Computed values

- RhMnAs (P-62m): DFT-PBEsol current-weighted average electron MFP ⟨ℓ⟩ at 300 K 2.0 nm, magnitude of the current spin polarization 0.0 %